Simulation summary

ScInS3 [P21/m] by r2SCAN+rVV10 → average Bader volume of Sc 10.2 Å3, average Bader volume of In 18.1 Å3, average Bader volume of S 31.2 Å3
Ba5Bi2AsO [Cmc21] by r2SCAN+rVV10 → average Bader volume of Ba 32.6 Å3, average Bader volume of Bi 62.4 Å3, average Bader volume of As 47.8 Å3, average Bader volume of O 19.7 Å3
Al₂Pt₃NiY₂ [#156] by r2SCAN meta-GGA → average Bader volume of Y 14.5 Å3, average Bader volume of Ni 18.1 Å3, average Bader volume of Pt 27.4 Å3, average Bader volume of Al 8.1 Å3
HfRb₂Br₄F₂ [#12] by r2SCAN+rVV10 → average Bader volume of Rb 27.9 Å3, average Bader volume of Hf 11.5 Å3, average Bader volume of Br 37.0 Å3, average Bader volume of F 17.8 Å3
Al₆AuSr [#123] by r2SCAN meta-GGA → average Bader volume of Sr 19.4 Å3, average Bader volume of Au 38.1 Å3, average Bader volume of Al 17.6 Å3
ZnPtSb [#216] by r2SCAN meta-GGA → average Bader volume of Pt 23.2 Å3, average Bader volume of Zn 13.7 Å3, average Bader volume of Sb 22.4 Å3
Y2Ni15Ga2 [R-3m] by r2SCAN meta-GGA → average Bader volume of Y 14.0 Å3, average Bader volume of Ni 12.4 Å3, average Bader volume of Ga 12.6 Å3
ScNaP₂S₆ [#43] by r2SCAN meta-GGA → average Bader volume of Na 10.2 Å3, average Bader volume of Sc 10.2 Å3, average Bader volume of P 10.9 Å3, average Bader volume of S 34.1 Å3
Pd₈Ca₂As [#38] by r2SCAN meta-GGA → average Bader volume of Ca 13.9 Å3, average Bader volume of Pd 19.5 Å3, average Bader volume of As 18.1 Å3
VPt9Ga2 [P4/mmm] by r2SCAN meta-GGA → average Bader volume of V 8.9 Å3, average Bader volume of Pt 16.5 Å3, average Bader volume of Ga 10.4 Å3
Hf₂Ce₂O₅Se₂ [#139] by r2SCAN meta-GGA → average Bader volume of Ce 18.1 Å3, average Bader volume of Hf 11.1 Å3, average Bader volume of O 16.3 Å3, average Bader volume of Se 28.4 Å3
CuNi2O4 [Fd-3m] by r2SCAN+U → average Bader volume of Cu 10.5 Å3, average Bader volume of Ni 7.5 Å3, average Bader volume of O 10.6 Å3
Sr2IrCuN [P4/mmm] by r2SCAN meta-GGA → average Bader volume of Sr 19.0 Å3, average Bader volume of Ir 28.4 Å3, average Bader volume of Cu 29.9 Å3, average Bader volume of N 12.2 Å3
CuRh₃Ni₄ [#139] by r2SCAN meta-GGA → average Bader volume of Ni 10.7 Å3, average Bader volume of Rh 14.5 Å3, average Bader volume of Cu 10.9 Å3
VZrMg₁₄ [#38] by r2SCAN meta-GGA → average Bader volume of Mg 16.7 Å3, average Bader volume of Zr 65.0 Å3, average Bader volume of V 48.9 Å3
Tb₄Si₂O₇S₃ [#141] by r2SCAN meta-GGA → average Bader volume of Tb 14.4 Å3, average Bader volume of Si 2.8 Å3, average Bader volume of O 13.1 Å3, average Bader volume of S 26.3 Å3